First-principles data

When CrMo7Br16Cl8 in Cm is calculated with r²SCAN+U+rVV10, the total magnetic moment is 0.00 μB/formula unit. When Rb₂TaSbO₆ in #187 is calculated with r2SCAN, the magnetic moment is 0.00 μB per formula unit.